Simulation summary

According to r2SCAN meta-GGA, B2 Cu1 F8 Rb1 [R-3, #148] has an electron mass m* in the basal (ab) plane of 0.71 m_e and an effective electron mass in the c direction of 0.78 m_e.
According to r²SCAN+rVV10, Cl10 Ra1 Sr4 [R-3m, #166] has an electron mass m* in the basal (ab) plane of 0.40 m_e and an effective electron mass in the c direction of 0.59 m_e.
At the r²SCAN+rVV10 level, Rb3KCu2Sb2 [Pm] shows a b-axis electron effective mass of 0.30 m_e, an electron effective mass along an axis tilted 6 degrees from [10−1] of 0.69 m_e and an electron effective mass along an axis tilted 2 degrees from [101] of 0.77 m_e.
According to r2SCAN meta-GGA, NaYMgWO6 [P21] has a b-axis electron effective mass of 2.3 m_e, an electron mass in a direction 9° away from the perpendicular to the b–c plane of 5.1 m_e and an electron m* at 9° relative to the c axis of 8.1 m_e.